Simulation summary

Task: estimate the LDA result for RbAg2AuS2 (space group C2/m).
Answer: conduction-band effective mass 0.37 m_e

Task: estimate the r2SCAN+rVV10 result for C15H7F3N2OS (space group P-1).
Answer: conduction-band effective mass 8.00 m_e